Simulation summary

KNa₂Li₆Sb₃ (No. 71), (1 0 1) surface plane
functional: r2SCAN
valence band maximum below the vacuum level: 2.48 eV

NaAlTi₃O₈ (No. 8)
functional: r2SCAN
bulk modulus B: 194 GPa

Ca₃In₂Si₃O₁₂ (No. 230), Li_Ca
functional: r2SCAN with HSE06 band edges
remark: further charges may be stable
(-/0) thermodynamic transition level above the valence band edge: 1.71 eV
(-/0) thermodynamic transition level below the conduction band edge: 3.96 eV

IrPtGe (No. 216)
functional: HSE06
E_f: -0.41 eV per atom